Simulation summary

## MgHg2BeZn2S6 (Cm)
r²SCAN results
direction-averaged hole mass m_h (harmonic mean): 0.505 m_e
frequency of the highest optical mode at Γ in the computed cell: 527.6 cm^-1
MgHg₂Zn₃S₆–MgHg₂Be₃S₆ mixing energy (Cm endmembers as reference): 10.83 meV per atom

## HgCaI₂ (R3̄m)
TASK results
remark: doubtful
direction-averaged hole mass m_h (harmonic mean): 0.884 m_e

## HgCaBaF₆ (Imm2)
r2SCAN+D4 results
remark: doubtful
direction-averaged hole mass m_h (harmonic mean): 7.883 m_e

## Tl2PtBr4Cl2 (I4/mmm)
GGA-PBEsol results
remark: doubtful
direction-averaged hole mass m_h (harmonic mean): 0.968 m_e

## AlHg₂CsTe₄ (I222)
GGA-PBEsol results
remark: doubtful
direction-averaged hole mass m_h (harmonic mean): 0.882 m_e

## C₁₁H₂₄Cl₆In₂Te₂ (P1̄)
mBEEF results
direction-averaged hole mass m_h (harmonic mean): 4.140 m_e

## RbScTe2 (R-3m)
GGA-PBEsol results
direction-averaged hole mass m_h (harmonic mean): 0.268 m_e

## Au₂NaCl₃ (I4/mmm)
MS0 results
remark: doubtful: it relaxed to a cell whose proportions differ from the given one's by over 8%
direction-averaged hole mass m_h (harmonic mean): 0.958 m_e

## NbBiPb₂O₆ (C2/m)
r²SCAN results
direction-averaged hole mass m_h (harmonic mean): 0.490 m_e
G_VRH: 38.56 GPa
Young's modulus (Voigt–Reuss–Hill average): 104.7 GPa
Poisson's ratio (Voigt–Reuss–Hill average): 0.357
v_L (polycrystal): 4.403 km/s

## Si₂CN₄ (Aea2), -0.5% uniaxial strain along [010]
GGA-PBEsol results
remark: doubtful
direction-averaged hole mass m_h (harmonic mean): 1.892 m_e

## Nb₂Ba₂O₇ (C2/m)
r²SCAN results
direction-averaged hole mass m_h (harmonic mean): 2.761 m_e

## MgBaSbH (P3m1)
mBEEF results
direction-averaged hole mass m_h (harmonic mean): 0.678 m_e

## In₂SbAsS₆ (Pmn2₁)
PBEsol+D3 results
remark: doubtful
direction-averaged hole mass m_h (harmonic mean): 0.892 m_e

## Zn₄PbS₅ (I4̄m2)
GGA-PBEsol results
remark: doubtful
direction-averaged hole mass m_h (harmonic mean): 0.387 m_e

## α-V2O5 (Pmmn), +1.5% shear strain between [001] and [010]
MS-PBEl results
direction-averaged hole mass m_h (harmonic mean): 2.600 m_e

## Y4Ge2Br3Cl (Cm)
r2SCAN+D3(BJ) results
direction-averaged hole mass m_h (harmonic mean): 0.568 m_e
frequency of the highest optical mode at Γ in the computed cell: 231.0 cm^-1
Y₂GeCl₂–Y₂GeBr₂ mixing energy (P3̄m1 endmembers as reference): 1.270 meV per atom

## TaGaO₄ (Cmmm)
GGA-PBEsol results
direction-averaged hole mass m_h (harmonic mean): 1.756 m_e
G_VRH: 101.5 GPa
Young's modulus (Voigt–Reuss–Hill average): 261.5 GPa
Poisson's ratio (Voigt–Reuss–Hill average): 0.288
v_L (polycrystal): 6.540 km/s

## IrKTeSe (C2/m)
GGA-PBEsol results
remark: doubtful
direction-averaged hole mass m_h (harmonic mean): 0.901 m_e

## monoclinic NbYO₄
LDA results
direction-averaged hole mass m_h (harmonic mean): 1.711 m_e

## Pb₂MgSSe₂ (Cmc2₁)
BLYP results
remark: doubtful: it relaxed to a cell whose proportions differ from the given one's by over 8%
direction-averaged hole mass m_h (harmonic mean): 0.643 m_e